Mg(ClO4)2·2H2O in C2/m by r2SCAN+rVV10 => energy of formation -0.79 eV/atom; vs experiment: formation enthalpy -1218.2 kJ/mol for Mg(ClO4)2(H2O)2, or -0.74269 eV/atom (298 K)
potassium metavanadate (KVO3) in Pbcm by r2SCAN+U+rVV10 => energy of formation -2.41 eV/atom; vs experiment: formation enthalpy -1170 kJ/mol (orthorhombic)
Ag16InGa8Al7Te32 in I-4 by r2SCAN+rVV10 => energy of formation -0.34 eV/atom
lutetium niobate (LuNbO4) in I4_1/amd by DFT (PBEsol) => energy of formation -3.12 eV/atom
LaV0.375Y0.625O3 in Pnma, randomly mixed alloy by r2SCAN+U => energy of formation -3.59 eV/atom
GaCuSiTe4 in I222 by hybrid DFT (HSE06) => energy of formation -0.19 eV/atom
vanadyl molybdate (VMoO5) in P4/n by revPBE => energy of formation -2.06 eV/atom
RhPtGa2 in P4/mmm by DFT (r2SCAN) => energy of formation -0.63 eV/atom